- Hf2Ta2WRu in P4/mmm, 1 + 1 superlattice: WC density of electronic states g(E) within roughly 0.4 eV on either side of the Fermi level 0.938 states/eV per atom